Simulation summary

r2SCAN predicts that Ni₃Rh₂Pt₄ (C2/m) has a 46 component of the elastic stiffness tensor in Voigt notation of -3.6 GPa.
r2SCAN+rVV10 gives GaAl3Sb4 (P-43m) (at 300 K) a κL of 41 W/(m·K), an isotopically pure lattice thermal conductivity of 42 W/(m·K), a lattice contribution to the thermal conductivity with 100 nm grains of 10 W/(m·K), a thermal diffusivity due to phonons of 32 mm²/s, a constant-volume heat capacity of 1.31 MJ/(m³ K) and a heat-capacity-weighted anharmonic phonon linewidth as a percentage of frequency of 0.33.
r2SCAN with HSE06 band edges gives As vacancy in SrCuAs (P63/mmc) (in the growth that favours it most) (remark: further charges may be stable) a formation energy (EF = Eg/2) of 2.49 eV.
PBEsol predicts that SrTe₃ (P-42₁m) (P = 2 GPa) has a volume of 29.6 Å3/atom.
r2SCAN gives Cl substituting for S in KLiS (P63/mmc) (1 in 8) (remark: doubtful) a total spin moment per cell of 0.111 Bohr magnetons and a largest on-site spin moment of 0.004 Bohr magnetons.
SevenNet-0 (machine-learned potential) gives MoIr7 (Fm-3m) a B0 of 322 GPa.
r2SCAN predicts that MgZnS₂ (I-42d) has a non-SOC r2SCAN band gap of 3.39 eV.
HSE06 gives Ca₃AlN₃ (P6₃/m) a computed band gap Eg of 1.76 eV.
r2SCAN gives CaMg3Cu8 (R3m) a 11 component of the elastic stiffness tensor in Voigt notation of 154 GPa, a 12 component of the elastic stiffness tensor in Voigt notation of 69.3 GPa, a 13 component of the elastic stiffness tensor in Voigt notation of 62.4 GPa, a 33 component of the elastic stiffness tensor in Voigt notation of 149 GPa, a 44 component of the elastic stiffness tensor in Voigt notation of 34.9 GPa and a 14 component of the elastic stiffness tensor in Voigt notation of -7.3 GPa.
r2SCAN+rVV10 predicts that (In₂O₃)₀.₅₄(Ga₂O₃)₀.₂₃(SnO₂)₀.₂₃ glass (remark: a learned potential made the glass) has a high-frequency dielectric constant of 4.26 and an ε(0) of 15.0.
r2SCAN+SOC gives Cu₃S₂ (P-42₁m) a spin-only magnetisation of 0.09 T.
r2SCAN+rVV10 predicts that a Cu(111)/shcherbinaite-structured V₂O₅(001) stack has a separation between the metal and substrate slabs of 1.35 angstrom.
r2SCAN with HSE06 band edges predicts that Mg incorporated on the Sc sublattice (Mg_Sc) in Sc₂S₃ (P-1) (most favourable growth environment for this defect, position 2i, (x, y, z) = (0.33, 0.75, 0.75)) has a formation energy (EF = Eg/2) of 0.28 eV.
r2SCAN+U predicts that Ba₂MgNpO₆ (Fm-3m) has a computed band gap Eg of 3.03 eV.
HSEsol gives Mg₃Cd₈Zn₄SnTe₁₆ (I-4) an E_f of -0.58 eV atom⁻¹.
r2SCAN gives SrRhZnSi₂ (I-4m2) an ε2^inter(0.5 eV) of 50, an ε2^inter(0.75 eV) of 36, an ε2^inter(1 eV) of 23, an ε2^inter(1.25 eV) of 14, an ε2^inter(1.5 eV) of 12 and an ε2^inter(2 eV) of 6.0.